Computed values

B-Ta2O5, (010) surface plane | DFT (r2SCAN) | specific surface energy: 1.17 J/m²
MgTeO4 (space group P21/c) | r2SCAN+rVV10 | atomic volume: 11.1 Å^3/atom